Computed values

| formula | symmetry | theory | result |
|---|---|---|---|
| CsLiReCl<sub>6</sub> | No. 149 | r2SCAN+rVV10 | abs(C<sub>Q</sub>) for Li 0.012 MHz; frequency of the uppermost Li NQR line 0.006 MHz; Re-site V<sub>zz</sub> -0.061 ×10²¹ V/m²; (V<sub>xx</sub> − V<sub>yy</sub>)/V<sub>zz</sub> at the Re site 0.26; abs(C<sub>Q</sub>) for Re 2.85 MHz; frequency of the uppermost Re NQR line 0.845 MHz |
| VNi<sub>2</sub>Al<sub>5</sub> | No. 139 | r²SCAN | abs(C<sub>Q</sub>) for Ni 7.00 MHz; frequency of the uppermost Ni NQR line 3.50 MHz |
| CsRu(NH<sub>3</sub>)<sub>6</sub>(ClO<sub>4</sub>)<sub>2</sub>Cl<sub>2</sub> | No. 148 | r2SCAN+rVV10 | abs(C<sub>Q</sub>) for Ru 255 MHz; frequency of the uppermost Ru NQR line 76.6 MHz; N-site V<sub>zz</sub> -3.54 ×10²¹ V/m²; (V<sub>xx</sub> − V<sub>yy</sub>)/V<sub>zz</sub> at the N site 0.07; abs(C<sub>Q</sub>) for N 1.75 MHz; frequency of the uppermost N NQR line 1.34 MHz |
| Y<sub>3</sub>MgAg<sub>3</sub>In<sub>2</sub> | No. 38 | r²SCAN | abs(C<sub>Q</sub>) for In 135 MHz; frequency of the uppermost In NQR line 22.4 MHz |
| LaFe<sub>2</sub>AsN | No. 63 | r²SCAN | abs(C<sub>Q</sub>) for N 0.287 MHz; frequency of the uppermost N NQR line 0.253 MHz |
| LaHf2Fe9 | R-3m | r²SCAN | abs(C<sub>Q</sub>) for Hf 383 MHz; frequency of the uppermost Hf NQR line 82.1 MHz |
| HfMn2Ga4 | I4/mmm | r²SCAN | abs(C<sub>Q</sub>) for Mn 44.4 MHz; frequency of the uppermost Mn NQR line 13.3 MHz; Ga-site V<sub>zz</sub> 4.15 ×10²¹ V/m²; (V<sub>xx</sub> − V<sub>yy</sub>)/V<sub>zz</sub> at the Ga site 0.49; abs(C<sub>Q</sub>) for Ga 17.2 MHz; frequency of the uppermost Ga NQR line 8.92 MHz |
| Au<sub>3</sub>Ge<sub>2</sub>Sb<sub>2</sub> | No. 12 | r²SCAN | abs(C<sub>Q</sub>) for Sb 118 MHz; frequency of the uppermost Sb NQR line 35.1 MHz |
| MoNi2Si2 | P4/mbm | r²SCAN | abs(C<sub>Q</sub>) for Ni 7.06 MHz; frequency of the uppermost Ni NQR line 3.71 MHz; Si-site V<sub>zz</sub> 2.38 ×10²¹ V/m²; (V<sub>xx</sub> − V<sub>yy</sub>)/V<sub>zz</sub> at the Si site 0.54 |
| ScNbSb | No. 139 | r²SCAN | abs(C<sub>Q</sub>) for Nb 65.8 MHz; frequency of the uppermost Nb NQR line 10.9 MHz; Sb-site V<sub>zz</sub> -0.08 ×10²¹ V/m²; (V<sub>xx</sub> − V<sub>yy</sub>)/V<sub>zz</sub> at the Sb site 0.00; abs(C<sub>Q</sub>) for Sb 1.05 MHz; frequency of the uppermost Sb NQR line 0.316 MHz |
| CaNbRu | No. 129 | r²SCAN | abs(C<sub>Q</sub>) for Nb 57.8 MHz; frequency of the uppermost Nb NQR line 9.63 MHz; Ru-site V<sub>zz</sub> -2.26 ×10²¹ V/m²; (V<sub>xx</sub> − V<sub>yy</sub>)/V<sub>zz</sub> at the Ru site 0.00; abs(C<sub>Q</sub>) for Ru 25.1 MHz; frequency of the uppermost Ru NQR line 7.53 MHz |
| La<sub>2</sub>MgSnO<sub>6</sub> | No. 148 | r²SCAN | abs(C<sub>Q</sub>) for O 2.40 MHz; frequency of the uppermost O NQR line 0.681 MHz |
| MgIn<sub>2</sub>F<sub>4</sub> | No. 15 | r²SCAN | abs(C<sub>Q</sub>) for In 163 MHz; frequency of the uppermost In NQR line 26.7 MHz |
| Ta<sub>2</sub>NbBe<sub>9</sub> | No. 166 | r²SCAN | abs(C<sub>Q</sub>) for Nb 36.4 MHz; frequency of the uppermost Nb NQR line 6.07 MHz |
| Rh2FeAl | P4/mmm | r²SCAN | abs(C<sub>Q</sub>) for Al 1.36 MHz; frequency of the uppermost Al NQR line 0.409 MHz |
| rhombohedral cesium germanium iodide | - | r2SCAN+rVV10 | abs(C<sub>Q</sub>) for Ge 6.97 MHz; frequency of the uppermost Ge NQR line 1.16 MHz; I-site V<sub>zz</sub> 46.9 ×10²¹ V/m²; (V<sub>xx</sub> − V<sub>yy</sub>)/V<sub>zz</sub> at the I site 0.02; abs(C<sub>Q</sub>) for I 781 MHz; frequency of the uppermost I NQR line 234 MHz |